Simulation summary

Compound; Space group; Theory; Result
Hf2S3Se; No. 12; r2SCAN+D3(BJ)-ATM; "unit cell volume 574.1 Å³; number of formula units Z 4; volume per atom 23.92 Å³"
PtCo3Ge2Si2; No. 6; r2SCAN meta-GGA; unit cell volume (Z = 1) 104.3 Å³
Ac2Co15Br2; P-3; r2SCAN meta-GGA; unit cell volume (19 atoms) 328.1 Å³
BaCaSb; I4/mmm; r2SCAN+rVV10; "unit cell volume 447.2 Å³; number of formula units Z 4"
Li2BiNbO6; R3; PET-OMAD-S (machine-learned potential); "unit cell volume (hexagonal axes, 30 atoms) 331.0 Å³; volume per atom 11.03 Å³"
CrMn5C2; No. 31; DFT (PBE); "unit cell volume 149.0 Å³; number of formula units Z 2; volume per atom 9.310 Å³"
MgAlF5; No. 15; r2SCAN+rVV10; "unit cell volume (28 atoms) 307.4 Å³; volume per atom 10.98 Å³"
Ba(OH)2; No. 9; r2SCAN+rVV10; "unit cell volume 240.4 Å³; number of atoms in the cell 20; volume per atom 12.02 Å³"